DFT results

PBE+D3(BJ) gives a sheet of HfSTe (space group P3m1) (2 layers) a cleavage energy of 0.44 J/m2.
PBE+D3(BJ) predicts that a sheet of WSSe (space group R3m) (1 layer) has a cleavage energy of 0.58 J/m2.